Calculated properties

r²SCAN gives Ni4Si4Zr3 (space group Immm) an electrons per atom (filled shells, Zr 4d) of 3.2, a band centre from the Fermi level (filled shells, Zr 4d) of -2.90 eV, an electrons per atom (filled shells, Ni 3d) of 8.9, a band centre from the Fermi level (filled shells, Ni 3d) of -2.51 eV, an electrons per atom (filled shells, Si 3p) of 3.1 and a band centre from the Fermi level (filled shells, Si 3p) of -3.82 eV.